Computed values

r2SCAN+U gives rhombohedral VMoO3 (R-3) a unit cell volume (hexagonal axes, 30 atoms) of 331.2 Å³ and a volume per atom of 11.04 Å³.

BLYP gives L12-ordered Fe3Pt a unit cell volume of 54.80 Å³, a number of atoms in the cell of 4 and a volume per atom of 13.70 Å³.